First-principles data

crystal & space group & method & result \\
\hline
ScAlN2 & P4/mmm & DFT-PBEsol & cell volume V 39.79 Å³; number of formula units Z 1 \\
Ta2NbCN2 & Pm & PET-OMat-S (machine-learned potential) & unit cell volume (Z = 1) 71.02 Å³ \\
LiBH8O7 & P-1 & PBE+D3(BJ) & conventional cell volume 257.2 Å³; number of atoms in the cell 34; volume per atom 7.566 Å³ \\
Sc3GaO & Pm-3m & DFT-PBEsol & conventional cell volume 79.59 Å³; number of atoms in the cell 5 \\
TaPt2Ag & P4/mmm & DFT-r2SCAN & unit cell volume 65.35 Å³; number of formula units Z 1; volume per atom 16.34 Å³ \\
Zr2HO3 & Pn-3m & DFT-PBE & unit-cell volume 131.4 Å³; number of formula units Z 2; volume per atom 10.95 Å³ \\
YAl2GaN4 & Cmmm & DFT-PBE & unit-cell volume 168.3 Å³; number of atoms in the cell 16; volume per atom 10.52 Å³ \\
Hg3Zn5S8 & Pm & DFT (LDA) & unit-cell volume 332.5 Å³; number of atoms in the cell 16 \\
MgZnO2 & P-6m2 & DFT-PBEsol & unit cell volume 44.77 Å³; number of formula units Z 1; volume per atom 11.19 Å³ \\
Na3In2V3O12 & Ia-3d & DFT-r2SCAN & unit cell volume 2032 Å³; number of formula units Z 8 \\
TiPt8 & I4/mmm & GFN1-xTB (tight binding) & unit cell volume 302.8 Å³; number of formula units Z 2; volume per atom 16.82 Å³ \\
TiSi3O8 & C2/m & DFT-r2SCAN & volume of the conventional unit cell 202.4 Å³; number of formula units Z 2 \\